Formula	Symmetry	Theory	Sizes of the largest moments within atomic spheres (Tc) [μB]
K2TcO4	C2/m	HSE	0.42